DFT results

[PW91] shandite-type Ni3S2Sn2 [No. 166]: electronic DOS in a window of about ±0.2 eV centered on the Fermi energy = 0.498 states/eV per atom
[PBE] hexagonal Ta2VN3 (tantalum vanadium nitride) [No. 189], (10-11) surface plane, 7.2 Å thick: electronic DOS in a window of about ±0.2 eV centered on the Fermi energy = 0.484 states/eV per atom
[MS2] cubic AlN4P3 [No. 215]: electronic DOS in a window of about ±0.2 eV centered on the Fermi energy = 0.304 states/eV per atom
[WC] face-centered cubic magnesium metal(311) surface, 6.8 Å thick: electronic DOS in a window of about ±0.2 eV centered on the Fermi energy = 0.511 states/eV per atom
[PW91+SOC] cubic magnesium stannide, +2% biaxial strain parallel to (001), zero out-of-plane strain: electronic DOS in a window of about ±0.2 eV centered on the Fermi energy = 0.102 states/eV per atom
[r2SCAN] ScAg2Al [Fm-3m]: electronic DOS in a window of about ±0.2 eV centered on the Fermi energy = 0.373 states/eV per atom, Fermi-surface average of v_F = 6.369 10⁵ m/s
[PBEsol] tetragonal intermetallic NbRuRhAl [No. 99]: electronic DOS in a window of about ±0.2 eV centered on the Fermi energy = 0.635 states/eV per atom, Fermi-surface average of v_F = 4.152 10⁵ m/s, VRH shear modulus G = 92.87 GPa, Hill Young's modulus E_H = 245.3 GPa, elastic constant C11 = 336.5 GPa, elastic constant C12 = 151.9 GPa
[PBE] AlB2-type vanadium diboride [No. 191]: electronic DOS in a window of about ±0.2 eV centered on the Fermi energy = 0.419 states/eV per atom, Fermi-surface average of v_F = 4.775 10⁵ m/s
[PBE] AlCu [Pmmn], on the lattice of PtCu: electronic DOS in a window of about ±0.2 eV centered on the Fermi energy = 0.258 states/eV per atom, Fermi-surface average of v_F = 9.007 10⁵ m/s
[r2SCAN] hexagonal TaMoN2 (tantalum molybdenum nitride) [No. 187]: electronic DOS in a window of about ±0.2 eV centered on the Fermi energy = 0.458 states/eV per atom, Fermi-surface average of v_F = 4.680 10⁵ m/s, Drude plasma energy ħω_p averaged over directions = 5.318 eV, unscreened plasma energy in the basal plane = 5.223 eV, intraband plasma energy for polarisation parallel to the c axis = 5.503 eV, directionally averaged resistivity–mean free path product = 8.816 10⁻¹⁶ Ω m²
[PBEsol] CsCl-type RuZr: electronic DOS in a window of about ±0.2 eV centered on the Fermi energy = 0.307 states/eV per atom, Fermi-surface average of v_F = 6.949 10⁵ m/s, Drude plasma energy ħω_p averaged over directions = 4.959 eV, directionally averaged resistivity–mean free path product = 15.74 10⁻¹⁶ Ω m²
[r2SCAN] HfAu2In [Fm-3m]: electronic DOS in a window of about ±0.2 eV centered on the Fermi energy = 0.291 states/eV per atom, Fermi-surface average of v_F = 8.527 10⁵ m/s
[LDA] hexagonal intermetallic YZnSn [No. 194]: electronic DOS in a window of about ±0.2 eV centered on the Fermi energy = 0.457 states/eV per atom
[PBEsol] tetragonal intermetallic Ag2CuAl [No. 119]: electronic DOS in a window of about ±0.2 eV centered on the Fermi energy = 0.299 states/eV per atom, Fermi-surface average of v_F = 10.04 10⁵ m/s, elastic constant C11 = 134.5 GPa, elastic constant C12 = 144.1 GPa, elastic constant C13 = 107.2 GPa, elastic constant C33 = 170.6 GPa
[PBE] tetragonal LaCuSb2 (lanthanum copper antimonide) [No. 129], with the lattice vectors of LaAgSb2 (remark: doubtful: the k-mesh, or the interpolation on it, may be too coarse): electronic DOS in a window of about ±0.2 eV centered on the Fermi energy = 0.290 states/eV per atom
[PBE] 211 MAX phase AlCTi2, at 10 gigapascals: electronic DOS in a window of about ±0.2 eV centered on the Fermi energy = 0.349 states/eV per atom
[PBE] trigonal Hf3WAl2C2 (hafnium tungsten aluminum carbide) [No. 156]: electronic DOS in a window of about ±0.2 eV centered on the Fermi energy = 0.305 states/eV per atom
[r2SCAN] hexagonal intermetallic TiGa2 [No. 191]: electronic DOS in a window of about ±0.2 eV centered on the Fermi energy = 0.705 states/eV per atom, Fermi-surface average of v_F = 3.104 10⁵ m/s, spin polarization near the Fermi level = 51.69 %, largest atomic spin magnetic moment = 0.495 μ_B
[PBEsol] cubic intermetallic PtCu3 [No. 221], at 3 gigapascals (remark: doubtful): electronic DOS in a window of about ±0.2 eV centered on the Fermi energy = 0.463 states/eV per atom, Fermi-surface average of v_F = 5.167 10⁵ m/s
[PBEsol] B2 YAu [Pm-3m]: electronic DOS in a window of about ±0.2 eV centered on the Fermi energy = 0.607 states/eV per atom, Fermi-surface average of v_F = 6.100 10⁵ m/s, VRH shear modulus G = 32.66 GPa, Hill Young's modulus E_H = 88.02 GPa, elastic constant C11 = 131.6 GPa, elastic constant C12 = 78.67 GPa
[r²SCAN+rVV10] rhombohedral Cu2HN [No. 160]: electronic DOS in a window of about ±0.2 eV centered on the Fermi energy = 0.128 states/eV per atom
[PBEsol] CaRu2ZrO6 [R32], at 10 GPa: electronic DOS in a window of about ±0.2 eV centered on the Fermi energy = 0.577 states/eV per atom, spin polarization near the Fermi level = -30.42 %, largest atomic spin magnetic moment = 0.476 μ_B
[PBE] VZr2N3 [P-3m1] (remark: doubtful): electronic DOS in a window of about ±0.2 eV centered on the Fermi energy = 0.503 states/eV per atom
[PBEsol] HfTi2C3 [I4/mmm]: electronic DOS in a window of about ±0.2 eV centered on the Fermi energy = 0.141 states/eV per atom, VRH shear modulus G = 184.1 GPa, Hill Young's modulus E_H = 445.6 GPa, elastic constant C11 = 498.4 GPa, elastic constant C12 = 154.7 GPa, elastic constant C13 = 112.9 GPa
[PBE] AlB2-type NbB2 [P6/mmm], +2% biaxial strain in the (11-20) plane, other dimensions held: electronic DOS in a window of about ±0.2 eV centered on the Fermi energy = 0.381 states/eV per atom, Fermi-surface average of v_F = 7.496 10⁵ m/s, Drude plasma energy ħω_p averaged over directions = 8.031 eV, directionally averaged resistivity–mean free path product = 6.278 10⁻¹⁶ Ω m², ΔE vs. the undeformed cell = 15.19 meV/atom, mean biaxial stress (tension positive) = 12.61 GPa
[PBE] tetragonal LaIr2Si2 (lanthanum iridium silicide) [No. 139]: electronic DOS in a window of about ±0.2 eV centered on the Fermi energy = 0.385 states/eV per atom
[r2SCAN] cubic intermetallic RuPtAgTi [No. 216]: electronic DOS in a window of about ±0.2 eV centered on the Fermi energy = 0.864 states/eV per atom, Fermi-surface average of v_F = 3.072 10⁵ m/s, VRH shear modulus G = 37.60 GPa, Hill Young's modulus E_H = 106.3 GPa, elastic constant C11 = 217.0 GPa, elastic constant C12 = 199.7 GPa
[PBEsol] tetragonal ordered Hf0.5Zr0.5C [No. 123]: electronic DOS in a window of about ±0.2 eV centered on the Fermi energy = 0.142 states/eV per atom, Drude plasma energy ħω_p averaged over directions = 3.256 eV, unscreened plasma energy in the basal plane = 3.259 eV, intraband plasma energy for polarisation parallel to the c axis = 3.252 eV, directionally averaged resistivity–mean free path product = 29.68 10⁻¹⁶ Ω m², in-plane ρ_0 × λ (⊥ c) = 29.86 10⁻¹⁶ Ω m²
[LAK] tetragonal intermetallic Ta2Co [No. 140], with the lattice vectors of Ta2Si: electronic DOS in a window of about ±0.2 eV centered on the Fermi energy = 0.919 states/eV per atom
[PBE] rock-salt zirconium mononitride, at 16 gigapascals: electronic DOS in a window of about ±0.2 eV centered on the Fermi energy = 0.313 states/eV per atom, Fermi-surface average of v_F = 10.71 10⁵ m/s
[LDA] monoclinic MnFe3B4 (manganese iron boride) [No. 6]: electronic DOS in a window of about ±0.2 eV centered on the Fermi energy = 0.697 states/eV per atom, spin polarization near the Fermi level = -63.92 %, largest atomic spin magnetic moment = 1.510 μ_B
[PBEsol] NbTiN2 [P4/nmm]: electronic DOS in a window of about ±0.2 eV centered on the Fermi energy = 0.434 states/eV per atom, VRH shear modulus G = 177.1 GPa, Hill Young's modulus E_H = 447.9 GPa, elastic constant C11 = 553.4 GPa, elastic constant C12 = 263.9 GPa, elastic constant C13 = 136.3 GPa